Calculated properties

## Mg₃ZnV₂O₈ (R-3m)
DFT (PBEsol) results
conventional cell volume (hexagonal axes): 435.3 Å³
number of atoms in the cell: 42

## Sc2InAl2N5 (I4mm)
PET-OMAD-S (machine-learned potential) results
conventional cell volume (20 atoms): 209.6 Å³

## hexagonal ZrO (P-62m)
DFT (PBEsol) results
conventional cell volume (Z = 3): 75.51 Å³
volume per atom: 12.58 Å³

## NaBeSb (P6₃/mmc)
SevenNet-0+D3(BJ) (machine-learned potential) results
conventional cell volume (Z = 2): 132.2 Å³

## CaGa₃ (Pm-3m)
PBEsol+D3(BJ) results
conventional cell volume: 72.46 Å³
number of atoms in the cell: 4

## Al₂TaSbO₈ (P2)
r2SCAN meta-GGA results
conventional cell volume (Z = 1): 120.0 Å³

## CGe₂Si₅ (R3m)
r²SCAN+SOC results
conventional cell volume (hexagonal axes, Z = 3): 438.1 Å³
volume per atom: 18.25 Å³

## Na₂Ta₃S₆ (P-62m)
r2SCAN meta-GGA results
conventional cell volume: 212.1 Å³
number of formula units Z: 1